First-principles data

Compound  Space group  Method  Result
Cr2As  P4/nmm  DFT-r2SCAN  ρλ figure of merit along the worst transport axis 19.9 ×10⁻¹⁶ Ω m²
Ba2InSi  Amm2  DFT-r2SCAN  ρλ figure of merit along the worst transport axis 155 ×10⁻¹⁶ Ω m²; transport spin polarization 4 %
La2Mg4NiPt  Amm2  DFT-r2SCAN  ρλ figure of merit along the worst transport axis 41.5 ×10⁻¹⁶ Ω m²
Ni6IrCu2  C2/m  DFT-r2SCAN  ρλ figure of merit along the worst transport axis 12.5 ×10⁻¹⁶ Ω m²; transport spin polarization 32 %
ordered Y3CSe1.5S0.5  C2/m  DFT-r2SCAN  ρλ figure of merit along the worst transport axis 33.6 ×10⁻¹⁶ Ω m²
Mg2CuAu4  I4/mmm  DFT-r2SCAN  ρλ figure of merit along the worst transport axis 14.9 ×10⁻¹⁶ Ω m²
CuAu6Ge  I4/mmm  DFT-r2SCAN  ρλ figure of merit along the worst transport axis 15.8 ×10⁻¹⁶ Ω m²
Tl3Cr2PuSe6  C2/m  r2SCAN+rVV10  ρλ figure of merit along the worst transport axis 334 ×10⁻¹⁶ Ω m²; transport spin polarization 100 %
Ag13Zn3  Amm2  DFT-r2SCAN  ρλ figure of merit along the worst transport axis 11.0 ×10⁻¹⁶ Ω m²
Mg14MnAl  Amm2  DFT-r2SCAN  ρλ figure of merit along the worst transport axis 16.9 ×10⁻¹⁶ Ω m²; transport spin polarization 20 %
Sm2Ni2In  Cmmm  DFT-r2SCAN  ρλ figure of merit along the worst transport axis 29.5 ×10⁻¹⁶ Ω m²
Ir  R-3m  DFT-r2SCAN  ρλ figure of merit along the worst transport axis 6.19 ×10⁻¹⁶ Ω m²
PtCu3  I4/mmm  DFT-r2SCAN  ρλ figure of merit along the worst transport axis 10.2 ×10⁻¹⁶ Ω m²
BaAgAuBi2  P2_1/m  r2SCAN+rVV10  ρλ figure of merit along the worst transport axis 55.5 ×10⁻¹⁶ Ω m²
CuGaAl2  P4/mmm  DFT-r2SCAN  ρλ figure of merit along the worst transport axis 8.82 ×10⁻¹⁶ Ω m²
SrPtCuGe2  I-4m2  DFT-r2SCAN  ρλ figure of merit along the worst transport axis 13.2 ×10⁻¹⁶ Ω m²
ScGe  I41/amd  DFT-r2SCAN  ρλ figure of merit along the worst transport axis 33.5 ×10⁻¹⁶ Ω m²
FeNi3  Imm2  DFT-r2SCAN  ρλ figure of merit along the worst transport axis 9.43 ×10⁻¹⁶ Ω m²; transport spin polarization 60 %
ordered LaSn2.5Ge0.5  I4mm  DFT-r2SCAN  ρλ figure of merit along the worst transport axis 32.3 ×10⁻¹⁶ Ω m²
NaRhBi  P4/nmm  DFT-r2SCAN  ρλ figure of merit along the worst transport axis 19.6 ×10⁻¹⁶ Ω m²
Mg4Pd3Au2  C2/m  DFT-r2SCAN  ρλ figure of merit along the worst transport axis 13.5 ×10⁻¹⁶ Ω m²
Hf5BN4  I4/m  DFT-r2SCAN  ρλ figure of merit along the worst transport axis 14.0 ×10⁻¹⁶ Ω m²
La6Co2C  C2/m  r2SCAN+rVV10  ρλ figure of merit along the worst transport axis 40.1 ×10⁻¹⁶ Ω m²; transport spin polarization 9 %
LaMg2GaGe  I4mm  DFT-r2SCAN  ρλ figure of merit along the worst transport axis 28.6 ×10⁻¹⁶ Ω m²; transport spin polarization 24 %
ScCuBi2  P4/nmm  DFT-r2SCAN  ρλ figure of merit along the worst transport axis 31.9 ×10⁻¹⁶ Ω m²
ordered Zr0.5Ti0.5Sb  P2_1  DFT-r2SCAN  ρλ figure of merit along the worst transport axis 19.2 ×10⁻¹⁶ Ω m²
CaReN2  P4/mmm  DFT-r2SCAN  ρλ figure of merit along the worst transport axis 21.4 ×10⁻¹⁶ Ω m²
AgPtO3  R-3  DFT-r2SCAN  ρλ figure of merit along the worst transport axis 46.4 ×10⁻¹⁶ Ω m²
Mg8Ag2Sn  Imm2  DFT-r2SCAN  ρλ figure of merit along the worst transport axis 19.8 ×10⁻¹⁶ Ω m²
TiPdZn  I4mm  DFT-r2SCAN  ρλ figure of merit along the worst transport axis 38.1 ×10⁻¹⁶ Ω m²
Er5Ni2Te2  Cmcm  DFT-r2SCAN  ρλ figure of merit along the worst transport axis 47.1 ×10⁻¹⁶ Ω m²
YNiC2  Amm2  DFT-r2SCAN  ρλ figure of merit along the worst transport axis 61.2 ×10⁻¹⁶ Ω m²